We ran r2SCAN on lutetium hydroxide in R-3, No. 148 and found that its unit cell volume (hexagonal axes, 84 atoms) is 821.5 Å³ and its volume per atom is 9.780 Å³.
We ran AM05 on PbMg$_2$ZnTe$_4$ in Pmm2, No. 25 and found that its unit cell volume is 280.6 Å³ and its number of atoms in the cell is 8.
When Sc$_3$CuO$_6$ in P-1, No. 2 is calculated with LDA, the unit cell volume is 104.0 Å³ and the number of formula units Z is 1.
We ran PBEsol on AlGa3GeO8 in Cm and found that its unit cell volume is 276.4 Å³ and its number of atoms in the cell is 26.
When Cd16Be7MoO24 in Pm is calculated with r2SCAN, the unit cell volume is 603.4 Å³ and the number of formula units Z is 1.
When Cs$_3$Ta$_2$BiO$_9$ in P-3m1, No. 164 is calculated with MACE-MPA-0 (machine-learned potential), the unit cell volume is 239.7 Å³ and the number of atoms in the cell is 15.
When TiTa2Fe4IrSn3 in I-4m2 is calculated with r2SCAN, the unit cell volume is 352.9 Å³ and the number of atoms in the cell is 22.
When ZnMnSe$_2$ in R3m, No. 160 is calculated with PW91, the unit cell volume (hexagonal axes, Z = 3) is 295.9 Å³.
When Fe$_6$CoPt in P4/mmm, No. 123 is calculated with PET-OMat-S (machine-learned potential), the unit cell volume is 98.72 Å³ and the number of formula units Z is 1.
We ran CHGNet 0.3.0 (machine-learned potential) on AuCuSn$_2$ in Pnnm, No. 58 and found that its unit cell volume (Z = 2) is 173.2 Å³.
We ran r²SCAN+rVV10 on SrPd$_5$ in P6/mmm, No. 191 and found that its unit cell volume is 110.3 Å³ and its number of atoms in the cell is 6.
When CuBiSF$_2$ in Cmcm, No. 63 is calculated with SevenNet-0 (machine-learned potential), the unit cell volume is 380.2 Å³ and the number of formula units Z is 4.